DFT results

Al6Tc (space group Cmcm, orthorhombic) by r2SCAN meta-GGA -> magnetization M 0.00 μB/atom
maricite-type MnNaPO4 by r2SCAN meta-GGA -> magnetization M 0.00 μB/atom